Y₅Pt₄ (C2/m, monoclinic) was studied in GGA-PBEsol, where its conventional cell volume equals 419.2 Å³ and its number of formula units Z equals 2.
Within GGA-PBE, YPt₂In (P6₃/mmc, hexagonal) is found to have a conventional cell volume (8 atoms) of 164.8 Å³.
Cs₂AgPbF₆ (Fm3̄m, cubic) was studied in r²SCAN, where its conventional cell volume (Z = 4) equals 782.8 Å³.
ReSnSe4 (P-6m2) was studied in DFT-LDA, where its conventional cell volume equals 131.7 Å³ and its number of atoms in the cell equals 6.
Within GGA-PBEsol, Au₂AgCuIn₂ (P4̄m2, tetragonal) is found to have a conventional cell volume (6 atoms) of 122.9 Å³.
Within PET-OMAD-S (machine-learned potential), Be2Si2P3As (C2) is found to have a conventional cell volume of 272.3 Å³ and a number of atoms in the cell of 16.
Within r2SCAN+rVV10, chalcopyrite AgGaSe2 (I-42d) is found to have a conventional cell volume of 391.5 Å³ and a number of atoms in the cell of 16.
Within r²SCAN, Tb2MgPd (Fm-3m) is found to have a conventional cell volume (16 atoms) of 382.2 Å³.
V₆WSi (Pm3̄, cubic) was studied in SevenNet-0 (machine-learned potential), where its conventional cell volume (Z = 1) equals 110.1 Å³ and its volume per atom equals 13.76 Å³.
Within r2SCAN+rVV10, Cs6GaSb3 (P21/m) is found to have a conventional cell volume (20 atoms) of 865.6 Å³ and a volume per atom of 43.28 Å³.
CuBiVO₄ (P4₃22, tetragonal) was studied in PBE+U, where its conventional cell volume (28 atoms) equals 428.4 Å³ and its volume per atom equals 15.30 Å³.
Within DFT-LDA, Ta₄AlGe (I422, tetragonal) is found to have a conventional cell volume (12 atoms) of 194.7 Å³ and a volume per atom of 16.22 Å³.